First-principles data

r2SCAN meta-GGA predicts that Y$_{2}$RhIr$_{4}$Ge$_{3}$ (yttrium rhodium iridium germanide) (space group P$\bar{4}$m2) has an absorption cross section per unit volume of a small sphere in water from 400 to 700 nm of 15 μm²/μm³ and an absorption cross section per unit volume of a small sphere in water from 700 to 1350 nm of 4.6 μm²/μm³. r2SCAN meta-GGA predicts that Sc6As5S (space group C2/m) has an absorption cross section per unit volume of a small sphere in water from 400 to 700 nm of 12 μm²/μm³ and an absorption cross section per unit volume of a small sphere in water from 700 to 1350 nm of 4.8 μm²/μm³. r2SCAN meta-GGA gives intermetallic Sr$_{3}$Au$_{8}$Sn$_{3}$ (space group Pnnm) an absorption cross section per unit volume of a small sphere in water from 400 to 700 nm of 20 μm²/μm³ and an absorption cross section per unit volume of a small sphere in water from 700 to 1350 nm of 4.8 μm²/μm³. r2SCAN meta-GGA gives intermetallic LaMnNi$_{3}$Al (space group P$\bar{6}$m2) an absorption cross section per unit volume of a small sphere in water from 400 to 700 nm of 16 μm²/μm³ and an absorption cross section per unit volume of a small sphere in water from 700 to 1350 nm of 5.5 μm²/μm³. r2SCAN meta-GGA gives intermetallic CaMg$_{8}$Pd$_{4}$ (space group I4/mmm) an absorption cross section per unit volume of a small sphere in water from 400 to 700 nm of 30 μm²/μm³ and an absorption cross section per unit volume of a small sphere in water from 700 to 1350 nm of 3.1 μm²/μm³. r2SCAN meta-GGA gives intermetallic PdAuBi (space group I4mm) an absorption cross section per unit volume of a small sphere in water from 400 to 700 nm of 14 μm²/μm³ and an absorption cross section per unit volume of a small sphere in water from 700 to 1350 nm of 5.5 μm²/μm³. r2SCAN meta-GGA predicts that intermetallic CaPd$_{2}$Ga$_{3}$ (space group P6/mmm) has an absorption cross section per unit volume of a small sphere in water from 400 to 700 nm of 28 μm²/μm³ and an absorption cross section per unit volume of a small sphere in water from 700 to 1350 nm of 4.5 μm²/μm³. r²SCAN+rVV10 predicts that BaSrCu2 (space group P63mc) has an absorption cross section per unit volume of a small sphere in water from 400 to 700 nm of 39 μm²/μm³ and an absorption cross section per unit volume of a small sphere in water from 700 to 1350 nm of 7.0 μm²/μm³. r2SCAN meta-GGA gives intermetallic PdGaAl (space group I4mm) an absorption cross section per unit volume of a small sphere in water from 400 to 700 nm of 14 μm²/μm³ and an absorption cross section per unit volume of a small sphere in water from 700 to 1350 nm of 3.9 μm²/μm³. r2SCAN meta-GGA gives Y2Mg3In4 (space group Cmce) an absorption cross section per unit volume of a small sphere in water from 400 to 700 nm of 14 μm²/μm³ and an absorption cross section per unit volume of a small sphere in water from 700 to 1350 nm of 4.3 μm²/μm³. r2SCAN meta-GGA gives Ag7Au2 (space group P-62m) an absorption cross section per unit volume of a small sphere in water from 400 to 700 nm of 45 μm²/μm³ and an absorption cross section per unit volume of a small sphere in water from 700 to 1350 nm of 0.82 μm²/μm³. r2SCAN meta-GGA predicts that Sr2PtZn (space group Amm2) has an absorption cross section per unit volume of a small sphere in water from 400 to 700 nm of 29 μm²/μm³ and an absorption cross section per unit volume of a small sphere in water from 700 to 1350 nm of 9.2 μm²/μm³. r2SCAN meta-GGA gives intermetallic Sc$_{2}$Fe$_{3}$Pt (space group P6$_{3}$/mmc) an absorption cross section per unit volume of a small sphere in water from 400 to 700 nm of 16 μm²/μm³ and an absorption cross section per unit volume of a small sphere in water from 700 to 1350 nm of 4.3 μm²/μm³. r2SCAN meta-GGA gives HoAlGe (holmium aluminum germanide) (space group Cmcm) an absorption cross section per unit volume of a small sphere in water from 400 to 700 nm of 11 μm²/μm³ and an absorption cross section per unit volume of a small sphere in water from 700 to 1350 nm of 4.4 μm²/μm³. r2SCAN meta-GGA predicts that Sc4MgRhCu2 (space group R-3m) has an absorption cross section per unit volume of a small sphere in water from 400 to 700 nm of 22 μm²/μm³ and an absorption cross section per unit volume of a small sphere in water from 700 to 1350 nm of 7.8 μm²/μm³. r2SCAN meta-GGA predicts that intermetallic CaMgRh (space group Imma) has an absorption cross section per unit volume of a small sphere in water from 400 to 700 nm of 24 μm²/μm³ and an absorption cross section per unit volume of a small sphere in water from 700 to 1350 nm of 7.0 μm²/μm³.